Formula	Space group	Case	Theory	Result
orthorhombic CaBiO<sub>3</sub>	Pnma	-	HSE06	calculated band gap in the presence of spin-orbit coupling 0.00 eV
monoclinic Ca<sub>23</sub>PdSn<sub>4</sub>O<sub>32</sub>	P2/m	-	r²SCANh	calculated band gap in the presence of spin-orbit coupling 1.47 eV; mass density 3.91 g/cm3; E<sub>hull</sub> (compound itself excluded from the hull) 43 meV/atom
Zr<sub>0.5</sub>Hf<sub>0.5</sub>Se<sub>3</sub>	P2<sub>1</sub>/m	random solid solution	HSE06	calculated band gap in the presence of spin-orbit coupling 0.95 eV; calculated smallest direct band-gap energy E<sub>g</sub>,dir 1.34 eV; calculated band gap bowing parameter -0.04 eV
monoclinic Ba<sub>8</sub>AuSn<sub>2</sub>	C2/m	-	r2SCAN	calculated band gap in the presence of spin-orbit coupling 0.00 eV
orthorhombic Zr<sub>4</sub>AuGa<sub>3</sub>	Pmm2	-	r2SCAN	calculated band gap in the presence of spin-orbit coupling 0.00 eV
La2ZnSb	Amm2	-	r²SCAN+rVV10	calculated band gap in the presence of spin-orbit coupling 0.00 eV
monoclinic SrCa<sub>3</sub>Pt	C2	-	r2SCAN	calculated band gap in the presence of spin-orbit coupling 0.00 eV
Ag6HfF12	R-3	-	r2SCAN	calculated band gap in the presence of spin-orbit coupling 0.00 eV